First-principles data

Ra2NaO6Br [Fm-3m, cubic] / optB88-vdW / volume of the unit cell: 591.9 Å³ / number of atoms in the cell: 40
InTl2Cs3O6 [C2/m, monoclinic] / PBEsol / cell volume V: 420.0 Å³ / number of formula units Z: 2
IrSrAs [P4/nmm, tetragonal] / r2SCAN+rVV10 / volume of the conventional unit cell (Z = 2): 145.1 Å³
ZrSrSbPO8 [Cm, monoclinic] / r2SCAN / volume of the conventional unit cell (Z = 2): 361.0 Å³ / volume per atom: 15.04 Å³
Ge3AsO4F3 [P1, triclinic] / SevenNet-0 (machine-learned potential) (remark: doubtful: it relaxed to a cell whose proportions differ from the given one's by over 8%) / cell volume (11 atoms): 210.4 Å³ / volume per atom: 19.13 Å³
MoCoCaSrO6 [P4_2/m, tetragonal] / SevenNet-l3i5 (machine-learned potential) / unit cell volume: 249.0 Å³ / number of formula units Z: 2 / volume per atom: 12.45 Å³
HfZr3P4 [P3m1] / PBEsol / unit-cell volume: 287.6 Å³ / number of atoms in the cell: 16
NbSnS3Se [P3m1, trigonal] / LDA / unit-cell volume: 122.6 Å³ / number of atoms in the cell: 6 / volume per atom: 20.43 Å³
Ca2BiO6As [Cmc2_1, orthorhombic] / HSE06 / unit-cell volume (40 atoms): 596.0 Å³
Rh3PdCr12 [Fm-3, cubic] / PBEsol / volume of the conventional unit cell: 767.8 Å³ / number of formula units Z: 4
NbVO4H [Cc, monoclinic] / r2SCAN+U / volume of the conventional unit cell: 287.6 Å³ / number of atoms in the cell: 28
NiZnSb2 [P-3m1] / r2SCAN / volume of the unit cell (Z = 1): 78.68 Å³
Ag2Au3Zn [P4/mmm] / PET-OMat-S (machine-learned potential) / unit cell volume: 103.8 Å³ / number of formula units Z: 1
Sr3Pd [Pnma] / r2SCAN / conventional cell volume (Z = 4): 630.9 Å³
PdPtSi [F-43m, cubic] / PET-OMat-S (machine-learned potential) / conventional cell volume: 188.2 Å³ / number of formula units Z: 4
Li2Nb2SeS5 [Cm] / PBEsol / unit cell volume: 341.7 Å³ / number of formula units Z: 2
B20 RuGe / PET-OMat-S (machine-learned potential) / unit cell volume (Z = 4): 117.0 Å³
SrPbSTe [R3m, rhombohedral] / PET-MAD-S 1.6+D3(BJ) (machine-learned potential) / unit cell volume (hexagonal axes, Z = 3): 370.6 Å³
La3Pt2Ge2 [Immm] / PET-MAD-S 1.6 (machine-learned potential) / volume of the conventional unit cell: 354.0 Å³ / number of formula units Z: 2 / volume per atom: 25.28 Å³
ZnAu4PdMg2 [P4/mmm, tetragonal] / r2SCAN / unit cell volume (8 atoms): 131.9 Å³
Ge3Sb5 [P4mm, tetragonal] / PET-MAD-S 1.6 (machine-learned potential) / volume of the conventional unit cell (8 atoms): 226.7 Å³ / volume per atom: 28.33 Å³
KCaBi [F-43m] / r2SCAN+rVV10 / unit-cell volume (12 atoms): 484.2 Å³ / volume per atom: 40.35 Å³
PtIr3Ge4 [Pm, monoclinic] / r2SCAN / unit cell volume: 126.2 Å³ / number of formula units Z: 1
Pr2HgO2 [I4/mmm] / r2SCAN / unit cell volume (Z = 2): 215.5 Å³